First-principles data

Y6SnP2Se3 (space group C2/m)
functional: r²SCAN
plasma frequency: 3.64 eV
rms Fermi velocity: 6.24 ×10⁵ m/s
resistivity times mean free path: 24.6 ×10⁻¹⁶ Ω m²
lowest plasma frequency: 3.13 eV
highest plasma frequency: 3.87 eV
resistivity times mean free path along best axis: 20.7 ×10⁻¹⁶ Ω m²

intermetallic V3Ni2Ir3 (space group Immm, orthorhombic)
functional: r²SCAN
plasma frequency: 3.99 eV
rms Fermi velocity: 3.04 ×10⁵ m/s
resistivity times mean free path: 11.1 ×10⁻¹⁶ Ω m²
lowest plasma frequency: 2.75 eV
highest plasma frequency: 4.54 eV
resistivity times mean free path along best axis: 8.30 ×10⁻¹⁶ Ω m²

intermetallic Sr3AuSn3 (space group C2/m, monoclinic)
functional: r²SCAN
plasma frequency: 2.38 eV
rms Fermi velocity: 4.94 ×10⁵ m/s
resistivity times mean free path: 45.1 ×10⁻¹⁶ Ω m²
lowest plasma frequency: 1.57 eV
highest plasma frequency: 3.24 eV
resistivity times mean free path along best axis: 26.9 ×10⁻¹⁶ Ω m²

Pd2Ge (space group I4/mmm)
functional: r²SCAN
plasma frequency: 6.78 eV
rms Fermi velocity: 10.1 ×10⁵ m/s
resistivity times mean free path: 11.1 ×10⁻¹⁶ Ω m²
lowest plasma frequency: 5.67 eV
highest plasma frequency: 8.57 eV
resistivity times mean free path along best axis: 6.94 ×10⁻¹⁶ Ω m²